Simulation summary

Formula  Space group  Case  Functional  Frequency below which heat is carried (50%) [cm-1]  Frequency below which heat is carried (90%) [cm-1]
t-FeLiO2  Pna2_1, No. 33  for T = 600 K  r²SCAN+U  76  183
tetragonal Fe8MnO16Zn3  P-4m2, No. 115  for T = 300 K  r²SCAN+U  64  121
tetragonal Al2MgSe4  I-42m, No. 121  for T = 300 K  r²SCAN+rVV10  53  108
cubic AlCr4S8  F-43m, No. 216  for T = 300 K  r2SCAN  60  157
monoclinic P3Sr  C2/m, No. 12  for T = 300 K  r2SCAN  47  111
orthorhombic PdS2  Pbca, No. 61  for T = 300 K  r²SCAN+rVV10  57  123
rocksalt SeSr  Fm-3m, No. 225  for T = 300 K  r²SCAN+rVV10  83  130
KMgP  P4/nmm  at 300 K  r2SCAN  70  214
La4O4Se2S  Amm2  at 300 K  r2SCAN  59  313
YPdAs  Pnma  at 300 K  r2SCAN  43  136
NdTeCl  P4/nmm  at 600 K  r²SCAN+rVV10  68  194
Cd2(SeO3)F2  Pnma  at 300 K  r2SCAN  35  131
orthorhombic Ba2F2GeS3  Pnma, No. 62  for T = 300 K  r2SCAN  40  106
rhombohedral In4P4SZn  R3m, No. 160  for T = 600 K  r²SCAN+rVV10  42  86
orthorhombic Se3Y2  Fddd, No. 70  for T = 600 K  r²SCAN+rVV10  38  99
Co2Pt2O7  Fd-3m  at 600 K  r²SCAN+U  73  255
orthorhombic GeSSb  Pnna, No. 52  for T = 300 K  r²SCAN+rVV10  23  69
Rb10SrSn12  I-43m  at 300 K  r2SCAN  15  42
orthorhombic GeSe3TeZr  Cmc2_1, No. 36  for T = 600 K  r²SCAN+rVV10  38  88
tetragonal Al2S2Te  I4_1md, No. 109  for T = 600 K  r²SCAN+rVV10  32  177
monoclinic As2BFeO6  C2/c, No. 15  for T = 300 K  r²SCAN+U+rVV10  57  228
Ga7BN8  Cm  at 300 K  r2SCAN  92  189
AlAsO4  P3121  at 300 K  r2SCAN  55  195
monoclinic CrKS4Sn  Pm, No. 6  for T = 600 K  r2SCAN  46  177
tetragonal CdMgTe2  I-42d, No. 122  for T = 300 K  r²SCAN+rVV10  23  57
monoclinic As4Hf2Ni4Zr  Pm, No. 6  for T = 300 K  r2SCAN  50  100
SrGeRuO5  C2/c  at 300 K  r2SCAN  57  204
monoclinic Al4W  Cm, No. 8  for T = 600 K  r2SCAN  65  181
hexagonal MoSe2Te6W3  P-6m2, No. 187  for T = 300 K  r²SCAN+rVV10  54  93
monoclinic BaFe2O12Se4  P2/c, No. 13  for T = 300 K  r²SCAN+U  46  216
tetragonal Ag2AlGaSe4  I-4, No. 82  for T = 300 K  r²SCAN+rVV10  37  111
BaSr2Sb2  P-3m1  at 600 K  r²SCAN+rVV10  35  75